DFT results

1. Bi2 Sb1 Se4 in No. 12: r2SCAN+rVV10 elastic modulus c11 54.2 GPa, elastic modulus c12 32.4 GPa, elastic modulus c13 35.8 GPa, elastic modulus c22 65.0 GPa, elastic modulus c23 31.0 GPa, elastic modulus c33 53.6 GPa
2. Er1 O2 Rb1 in No. 166: r2SCAN elastic modulus c11 208 GPa, elastic modulus c12 56.5 GPa, elastic modulus c13 37.3 GPa, elastic modulus c33 168 GPa, elastic modulus c44 36.0 GPa, elastic modulus c14 7.2 GPa
3. Rh1 Ru1 Y2 Zn1 in No. 44: r2SCAN mean atomic volume 19.7 Å³ per atom
4. K1 S2 Sc1 in No. 166, n-type carriers: HSE06 + spin-orbit coupling 900 K Seebeck coefficient when doped to 1e+18 carriers per cubic centimeter -714 μV K⁻¹, 900 K Seebeck coefficient when doped to 1e+19 carriers per cubic centimeter -516 μV K⁻¹, 900 K Seebeck coefficient when doped to 1e+20 carriers per cubic centimeter -320 μV K⁻¹, 900 K Seebeck coefficient when doped to 1e+21 carriers per cubic centimeter -143 μV K⁻¹